Simulation summary

When orthorhombic SiP₂H₂ (space group Fdd2, #43) is calculated with DFT-r2SCAN, the unit cell volume is 652.0 Å³, the number of atoms in the cell is 40 and the volume per atom is 16.30 Å³.
When tetragonal Sr₂SbCl (space group I4₁/amd, #141) is calculated with r2SCAN+rVV10, the unit cell volume is 543.7 Å³ and the number of atoms in the cell is 16.
We ran MACE-MPA-0 (machine-learned potential) on rhombohedral MgCd₆Se₅Te₂ (space group R3m, #160) and found that its unit cell volume (hexagonal axes, Z = 3) is 1336 Å³.
We ran MACE-MPA-0 (machine-learned potential) on monoclinic MgCdZn₄S₆ (space group Cm, #8) and found that its unit cell volume (24 atoms) is 518.4 Å³.